First-principles data

PET-OMAD-S (machine-learned potential) gives AuAg2 (space group Immm) a lowest q = 0 optical phonon frequency ν_opt (minus sign if imaginary) of 84.81 cm-1, an orientation-averaged linear thermal expansion coefficient α_L(300 K) of 14.48 ×10⁻⁶ K⁻¹, a Grüneisen parameter at 300 K of 2.303, a heat capacity at 300 K under constant pressure of 75.18 J/(mol K) and a S_298.15 of 128.52 J/(mol K).

DFT (r2SCAN) gives TbPdGa (space group Pnma) a hull distance of 0.0 meV atom⁻¹, a D(E_F) of 0.55 per eV per atom, a γ_band of 3.87 mJ/(mol K²) and a D_calc of 9.47 g/cm³.

DFT (r2SCAN) gives ZrAgZn17 (space group R3m) a hull distance of 26 meV atom⁻¹, an energy of cohesion of 1.86 eV atom⁻¹, a D(E_F) of 0.23 per eV per atom, a γ_band of 10.3 mJ/(mol K²) and a D_calc of 7.64 g/cm³.

DFT (r2SCAN) gives YPdGa3 (space group I-4m2) a hull distance of 23 meV atom⁻¹, an energy of cohesion of 4.07 eV atom⁻¹, a D(E_F) of 0.36 per eV per atom, a γ_band of 4.20 mJ/(mol K²) and a D_calc of 7.39 g/cm³.

PET-MAD, anharmonic (SCPH), on a structure that the potential relaxed and DFT didn't predicts that C14 Laves phase Mg2Cu3Si (temperature: 77) has a vibrational entropy at 77 K from SCPH with a machine-learning potential of 28.8 J/(mol K) and a minimum T with no imaginary phonon modes (SCPH + MLIP) of 0.0 K.

DFT (r2SCAN) predicts that YHfAs2 (space group R-3m) has a hull distance of 19 meV atom⁻¹, an energy of cohesion of 5.52 eV atom⁻¹, a D(E_F) of 0.38 per eV per atom, a γ_band of 3.60 mJ/(mol K²), a D_calc of 7.92 g/cm³ and a formation energy E_f calculated with spin–orbit coupling (SOC) of -1.463 eV atom⁻¹.

DFT (r2SCAN) gives Mg5In2Ga2 (space group Cmce) a hull distance of 54 meV atom⁻¹, an energy of cohesion of 2.21 eV atom⁻¹, a D(E_F) of 0.42 per eV per atom, a γ_band of 9.00 mJ/(mol K²) and a D_calc of 4.13 g/cm³.

r2SCAN+U predicts that YbV(AsO4)2 (space group C2/m) has a hull distance of 36 meV atom⁻¹, a D(E_F) of 0.55 per eV per atom, a γ_band of 15.5 mJ/(mol K²), a D_calc of 5.48 g/cm³ and a formation energy E_f calculated with spin–orbit coupling (SOC) of -2.184 eV atom⁻¹.